Simulation summary

According to PET-OMAD-S (machine-learned potential), tetragonal Hf<sub>2</sub>RuZn in P4/mmm has a volume of the unit cell of 68.39 Å³ and a number of atoms in the cell of 4.

At the r2SCAN+U level, Fe3Si2O8 in P21/c shows a volume of the unit cell (26 atoms) of 286.3 Å³ and a volume per atom of 11.01 Å³.

At the DFT (PBEsol) level, WPt4 in I4/m shows a volume of the unit cell (Z = 2) of 150.0 Å³.

At the r2SCAN meta-GGA level, monoclinic ordered ZnSe<sub>0.25</sub>Te<sub>0.75</sub> in Pm shows a volume of the unit cell (8 atoms) of 216.6 Å³.

At the DFT (PBE) level, tetragonal SrRh<sub>2</sub>Ge<sub>2</sub> in I4/mmm shows a volume of the unit cell (Z = 2) of 195.4 Å³.

At the DFT (PBE) level, antiperovskite Mn<sub>3</sub>PdN in Pm-3m (remark: not the ground state) shows a volume of the unit cell (Z = 1) of 60.67 Å³ and a volume per atom of 12.13 Å³.

According to DFT (PBEsol), monoclinic ordered In<sub>0.875</sub>Al<sub>0.125</sub>P<sub>0.875</sub>As<sub>0.125</sub> in Pm has a volume of the unit cell (16 atoms) of 399.8 Å³ and a volume per atom of 24.99 Å³.

At the r2SCAN meta-GGA level, Lu2O2Te in I4/mmm shows a volume of the unit cell of 180.8 Å³ and a number of formula units Z of 2.

At the DFT (PBE) level, trigonal ordered ScIn<sub>0.5</sub>Ga<sub>0.5</sub>S<sub>3</sub> in P-3m1 shows a volume of the unit cell (10 atoms) of 228.5 Å³.

At the DFT (PBEsol) level, Au2AgPdIn2 in C2 shows a volume of the unit cell (12 atoms) of 212.6 Å³.

At the PET-OMAD-S (machine-learned potential) level, orthorhombic TiAl<sub>2</sub>N<sub>3</sub> in Pmmn shows a volume of the unit cell (12 atoms) of 104.1 Å³.

According to r2SCAN meta-GGA, monoclinic LaAu<sub>3</sub>Ga<sub>2</sub> in C2/m has a volume of the unit cell (24 atoms) of 497.5 Å³ and a volume per atom of 20.73 Å³.